Formula; Symmetry; Case; Method; Coefficient of the T-linear term in the electronic heat capacity [mJ/(mol K²)]
hexagonal Ga2PdPtSc2; P-6m2; on the lattice of Ti2PtPdGa2; PBEsol+DMFT; 6.810
MnRe3Al2; Amm2; -; PBEsol+DMFT; 10.362
tetragonal Fe3MnHf4; P4/mmm; -; PBEsol+DMFT; 18.328
trigonal NiI3; P321; -; PBEsol+DMFT; 10.752
corundum-type Ti2O3; R-3c; -; PBEsol+DMFT; 7.385
MnFeW2P4; P-6m2; 2 + 2 superlattice; PBEsol+DMFT; 30.512
tetragonal SnNbZr; I4/mmm; -; PBEsol+DMFT; 4.581
trigonal Ni2YP2; P-3m1; on the lattice of ScNi2P2; PBEsol+DMFT; 9.835
Rh4CuAl3; R-3m; -; PBEsol+DMFT; 7.376
tetragonal PdTa; P4/mmm; -; PBEsol+DMFT; 3.524
trigonal Zn2Ni2Ge; P-3m1; (10-10) face, 10.2 Å film; PBEsol+DMFT; 5.065
tetragonal Pd3Zr; I4/mmm; (100) face, 7.9 Å film; PBEsol+DMFT; 2.884